Calculated properties

When C8H9ClN2O3 in P-1 is calculated with r2SCAN+D4, the average volume per atom is 10.2 Å³/atom.

We ran r2SCAN meta-GGA on a neutral barium-site vacancy (V_Ba) in BaFe2As2 in I4/mmm (Ba-rich) and found that its ΔEf is 3.28 eV.

We ran r2SCAN meta-GGA on HfCoIrGa in F-43m and found that its average volume per atom is 14.8 Å³/atom.

When Ba2Fe2OS2F2 in I4/mmm is calculated with r2SCAN meta-GGA, the rigidity modulus is 39.1 GPa, the Young modulus is 99.9 GPa, the Poisson's ratio (μ) is 0.28, the crystal density is 5.17 g cm⁻³, the modulus of hydrostatic compression is 73.5 GPa and the universal elastic anisotropy index is 0.22.

We ran r2SCAN meta-GGA on Co2TiSi in Fm-3m (remark: metallic, and in good metals electrons carry most of the heat) and found that its bulk-to-shear modulus ratio is 1.86, its longitudinal wave speed cL is 7.37 km/s, its speed of sound (transverse waves) is 4.12 km/s, its average acoustic velocity is 4.59 km/s, its θD is 603 K and its κ_min is 1.7 W/m·K.

When p-type conduction in Cs2PSe5 in P-1 is calculated with HSE06 + spin-orbit coupling, the (S²σ/τ)_max at T = 300 K is 5.5 ×10¹⁰ W/(m K² s), the (S²σ/τ)_max at T = 600 K is 6.3 ×10¹⁰ W/(m K² s) and the (S²σ/τ)_max at T = 900 K is 6.8 ×10¹⁰ W/(m K² s).

We ran r2SCAN+U on K2UO2(C2O4)(SO4)·3H2O in P-1 and found that its electron effective mass for density of states calculations is 36 m_0, its 300 K effective density of conduction-band states NC is 5.4e+21 cm⁻³, its energy difference between the first and second conduction bands is 0.00 eV, its hole eff. mass is 14 m_0, its hole DOS effective mass is 8.5 m_0 and its VB effective density of states at 300 K is 6.2e+20 cm⁻³.

When Y12Co6Cu in Im-3 is calculated with r2SCAN meta-GGA, the bulk elastic modulus is 50 GPa.